DFT results

Calculations on Y2Mg3Au4 (P-3m1, No. 164) with r2SCAN yield an Y 4d electron count per atom (filled states) of 2.4, an occupied Y 4d band center relative to the Fermi level of -2.41 eV, an Au 5d electron count per atom (filled states) of 9.7 and an occupied Au 5d band center relative to the Fermi level of -4.95 eV. With r2SCAN, we obtain for CaYbGe2N4 (I-4, No. 82) a Ge 4p electron count per atom (filled states) of 1.3, a VBM-referenced center of mass of the occupied Ge 4p partial DOS of -6.80 eV, a N 2p electron count per atom (filled states) of 4.4 and a VBM-referenced center of mass of the occupied N 2p partial DOS of -5.27 eV. With r2SCAN, we obtain for Pd4GeAs (Pnma, No. 62) a Pd 4d electron count per atom (filled states) of 9.2, an occupied Pd 4d band center relative to the Fermi level of -3.55 eV, a Ge 4s electron count per atom (filled states) of 1.4, an occupied Ge 4s band center relative to the Fermi level of -9.90 eV, a Ge 4p electron count per atom (filled states) of 2.7 and an occupied Ge 4p band center relative to the Fermi level of -4.66 eV. With r2SCAN, we obtain for Ti2V2Ni (I4/mmm) a Ti 3d electron count per atom (filled states) of 3.0, an occupied Ti 3d band center relative to the Fermi level of -1.78 eV, a V 3d electron count per atom (filled states) of 4.0, an occupied V 3d band center relative to the Fermi level of -1.44 eV, a Ni 3d electron count per atom (filled states) of 8.8 and an occupied Ni 3d band center relative to the Fermi level of -2.53 eV.